Calculated properties

Calculations on orthorhombic Ge3SnS2Se2 in Cmmm with r²SCAN+SOC yield a unit-cell volume of 355.9 Å³, a number of formula units Z of 2 and a volume per atom of 22.24 Å³.

Calculations on rhombohedral SrRb4F6 in R-3c with r²SCAN yield a cell volume V (hexagonal axes, 66 atoms) of 1410 Å³.

Calculations on GdScCu8Ga2 in P-4m2 with PET-OMat-S (machine-learned potential) yield a volume of the unit cell of 175.1 Å³ and a number of formula units Z of 1.

Calculations on Mg3Pt7 in C2/m with EAM (force field) yield a volume of the unit cell (Z = 2) of 317.5 Å³.